Calculated properties

| Compound | Symmetry | Functional | Result |
|---|---|---|---|
| alpha-Sn | Fd-3m | PBEsol | unit-cell volume (8 atoms) 279.7 Å³ |
| tetragonal silver magnesium gallium selenide AgMgGaSe3 | I-42d, no. 122 | r2SCAN+rVV10 | volume of the conventional unit cell (48 atoms) 1197 Å³ |
| δ-CW | - | PBEsol | unit-cell volume 20.58 Å³; number of formula units Z 1 |
| cubic intermetallic TaMo | Pm-3m, no. 221 | r2SCAN+rVV10 | conventional cell volume 32.98 Å³; number of atoms in the cell 2 |
| monoclinic rhodium rhenium arsenide Rh3ReAs4 | Pm, no. 6 | MS-PBEl | cell volume V (Z = 1) 123.9 Å³; volume per atom 15.49 Å³ |
| orthorhombic F2Fe2HO3P | Pnma, no. 62 | r2SCAN+U | unit-cell volume (Z = 4) 406.1 Å³ |
| orthorhombic lithium thallium cadmium bromide LiTl2CdBr5 | Cmc2_1, no. 36 | r2SCAN+rVV10 | unit cell volume (Z = 4) 1063 Å³ |
| cubic cobalt aluminum silicide Co3Al3Si4 | Im-3m, no. 229 | r2SCAN | cell volume V 519.2 Å³; number of formula units Z 4 |